Simulation summary

Compound, Space group, Method, Remark, Result
BaSrSi, Pnma, DFT-r2SCAN, -, unit cell volume (12 atoms) 434.0 Å³
Cs₂NbSn₅, Cmcm, DFT-r2SCAN, -, unit cell volume (Z = 4) 1367 Å³; volume per atom 42.73 Å³
V₄Mo₅, I4/mmm, r2SCAN+SOC, -, unit cell volume (Z = 2) 260.6 Å³
Sr₃BrClF₄, Cmmm, DFT-PBE, -, unit cell volume (36 atoms) 718.6 Å³
Ga₂Ge₂O₇, C2/m, r2SCANh, -, unit cell volume 244.9 Å³; number of atoms in the cell 22
BaZrS3, P63/mmc, DFT-PBE, -, unit cell volume (10 atoms) 258.6 Å³
MgCd4Se3S2, C2, PET-OMAD-S+D3(BJ) (machine-learned potential), -, unit cell volume 508.9 Å³; number of atoms in the cell 20
RbNaBa₂P₂, P4̄m2, DFT-PBEsol, -, unit cell volume (6 atoms) 207.0 Å³
Fe₂SnGe, Fm3̄m, SevenNet-0 (machine-learned potential), -, unit cell volume 226.1 Å³; number of atoms in the cell 16
NbBi₂Sb, P1̄, r2SCAN+rVV10, -, unit cell volume (Z = 20) 2293 Å³
YAu, P2₁/m, SCAN+rVV10, -, unit cell volume (Z = 2) 92.62 Å³
CrB-type molybdenum monoboride, -, OFR2, -, unit cell volume (Z = 4) 82.06 Å³
CsCdTl₃, I4mm, DFT-r2SCAN, -, unit cell volume (Z = 2) 356.0 Å³
BaMg₂Zn₂, I4/mmm, DFT-r2SCAN, -, unit cell volume 260.0 Å³; number of atoms in the cell 10; volume per atom 26.00 Å³
tetragonal lead titanate, P4mm, DFT-PBEsol, -, unit cell volume 62.93 Å³; number of formula units Z 1
Ni₄Ga₅, C2/m, DFT-PBE, -, unit cell volume (Z = 2) 239.9 Å³
In₃CrNi₂O₆, C2/m, PET-OMat-S (machine-learned potential), -, unit cell volume 316.7 Å³; number of formula units Z 2
TlGaCl₂F₄, C2/m, DFT-r2SCAN, -, unit cell volume 263.9 Å³; number of atoms in the cell 16
V2TaCrNb2C6, C2, MACE-MPA-0 (machine-learned potential), not the ground state, unit cell volume 244.2 Å³; number of atoms in the cell 24; volume per atom 10.18 Å³
NaBeN, Cmce, DFT-PBEsol, -, unit cell volume 261.0 Å³; number of atoms in the cell 24; volume per atom 10.88 Å³
Zr4GaSnC2, P-6m2, SevenNet-l3i5 (machine-learned potential), -, unit cell volume 141.5 Å³; number of atoms in the cell 8; volume per atom 17.69 Å³
Lu₂ZrO₅, P1, DFT-r2SCAN, -, unit cell volume (Z = 7) 729.7 Å³; volume per atom 13.03 Å³
CdRh2Sn, Fm-3m, DFT-r2SCAN, -, unit cell volume 261.0 Å³; number of formula units Z 4; volume per atom 16.31 Å³
CrHf4N5, R-3m, DFT-r2SCAN, -, "unit cell volume (hexagonal axes, 30 atoms) 331.5 Å³; volume per atom 11.05 Å³"